At the r2SCAN level, TiCoRh4Zn2 [P4/mmm, tetragonal] shows a partial DOS of Ti 3d states at E_F per eV and Ti atom of 0.26, a partial DOS of Co 3d states at E_F per eV and Co atom of 1.46, a partial DOS of Rh 4d states at E_F per eV and Rh atom of 0.72 and a partial DOS of Zn 3d states at E_F per eV and Zn atom of 0.011. According to r2SCAN, Ti8MnSn2 [Immm, orthorhombic] has a partial DOS of Ti 3d states at E_F per eV and Ti atom of 0.67, a partial DOS of Mn 3d states at E_F per eV and Mn atom of 0.37, a partial DOS of Sn 5s states at E_F per eV and Sn atom of 0.006 and a partial DOS of Sn 5p states at E_F per eV and Sn atom of 0.11. At the r2SCAN level, La2Ir4InAs3 [P-4m2, tetragonal] shows a partial DOS of La 5d states at E_F per eV and La atom of 0.60, a partial DOS of La 4f states at E_F per eV and La atom of 0.095, a partial DOS of Ir 5d states at E_F per eV and Ir atom of 0.44, a partial DOS of In 5s states at E_F per eV and In atom of 0.12, a partial DOS of In 5p states at E_F per eV and In atom of 0.39 and a partial DOS of As 4s states at E_F per eV and As atom of 0.037. At the r2SCAN level, CrFe2Pd9 [P4/mmm, tetragonal] shows a partial DOS of Cr 3d states at E_F per eV and Cr atom of 1.24, a partial DOS of Fe 3d states at E_F per eV and Fe atom of 0.53 and a partial DOS of Pd 4d states at E_F per eV and Pd atom of 0.63. According to r2SCAN, MgPt4Ge2 [P42/mnm, tetragonal] has a partial DOS of Pt 5d states at E_F per eV and Pt atom of 0.40, a partial DOS of Ge 4s states at E_F per eV and Ge atom of 0.10 and a partial DOS of Ge 4p states at E_F per eV and Ge atom of 0.49. According to r2SCAN, ScPd7Au4 [P-1, triclinic] has a partial DOS of Sc 3d states at E_F per eV and Sc atom of 0.16, a partial DOS of Pd 4d states at E_F per eV and Pd atom of 0.30 and a partial DOS of Au 5d states at E_F per eV and Au atom of 0.084. According to r²SCAN+rVV10, Au4SnBi2Sb [I4/mmm, tetragonal] has a partial DOS of Au 5d states at E_F per eV and Au atom of 0.10, a partial DOS of Sn 5s states at E_F per eV and Sn atom of 0.047, a partial DOS of Sn 5p states at E_F per eV and Sn atom of 0.51, a partial DOS of Bi 6s states at E_F per eV and Bi atom of 0.026, a partial DOS of Bi 6p states at E_F per eV and Bi atom of 0.60 and a partial DOS of Sb 5s states at E_F per eV and Sb atom of 0.036. According to r2SCAN, La3Mg3TlIn2 [P-62m, hexagonal] has a partial DOS of La 5d states at E_F per eV and La atom of 0.22, a partial DOS of La 4f states at E_F per eV and La atom of 0.024, a partial DOS of Tl 6s states at E_F per eV and Tl atom of 0.001, a partial DOS of Tl 6p states at E_F per eV and Tl atom of 0.077, a partial DOS of In 5s states at E_F per eV and In atom of 0.001 and a partial DOS of In 5p states at E_F per eV and In atom of 0.12. At the r2SCAN level, Ba6Zn2P [P21/c, monoclinic] shows a partial DOS of Ba 5d states at E_F per eV and Ba atom of 0.74, a partial DOS of Zn 3d states at E_F per eV and Zn atom of 0.002 and a partial DOS of P 3p states at E_F per eV and P atom of 0.11. At the r2SCAN level, Ba2MgIn3Sn4 [P-4m2] shows a partial DOS of Ba 5d states at E_F per eV and Ba atom of 0.21, a partial DOS of In 5s states at E_F per eV and In atom of 0.10, a partial DOS of In 5p states at E_F per eV and In atom of 0.19, a partial DOS of Sn 5s states at E_F per eV and Sn atom of 0.052 and a partial DOS of Sn 5p states at E_F per eV and Sn atom of 0.26. According to r2SCAN, Nb6RuIn [Pm-3, cubic] has a partial DOS of Nb 4d states at E_F per eV and Nb atom of 0.78, a partial DOS of Ru 4d states at E_F per eV and Ru atom of 0.32, a partial DOS of In 5s states at E_F per eV and In atom of 0.027 and a partial DOS of In 5p states at E_F per eV and In atom of 0.12. According to r2SCAN, Sc5Si3 [P63/mcm] has a partial DOS of Sc 3d states at E_F per eV and Sc atom of 0.84 and a partial DOS of Si 3p states at E_F per eV and Si atom of 0.080. According to r2SCAN, PtAg2Au4 [C2/m, monoclinic] has a partial DOS of Pt 5d states at E_F per eV and Pt atom of 0.48, a partial DOS of Ag 4d states at E_F per eV and Ag atom of 0.038 and a partial DOS of Au 5d states at E_F per eV and Au atom of 0.093. According to r2SCAN, Ag4AlSn [P4/mmm] has a partial DOS of Ag 4d states at E_F per eV and Ag atom of 0.034, a partial DOS of Al 3p states at E_F per eV and Al atom of 0.25, a partial DOS of Sn 5s states at E_F per eV and Sn atom of 0.091 and a partial DOS of Sn 5p states at E_F per eV and Sn atom of 0.40. According to r²SCAN+rVV10, Pt2BiTe [P-3m1, trigonal] has a partial DOS of Pt 5d states at E_F per eV and Pt atom of 0.32, a partial DOS of Bi 6s states at E_F per eV and Bi atom of 0.036, a partial DOS of Bi 6p states at E_F per eV and Bi atom of 0.28, a partial DOS of Te 5s states at E_F per eV and Te atom of 0.015 and a partial DOS of Te 5p states at E_F per eV and Te atom of 0.70. According to r2SCAN, Ti3NbZn4 [Pmmm, orthorhombic] has a partial DOS of Ti 3d states at E_F per eV and Ti atom of 0.84, a partial DOS of Nb 4d states at E_F per eV and Nb atom of 0.78 and a partial DOS of Zn 3d states at E_F per eV and Zn atom of 0.011.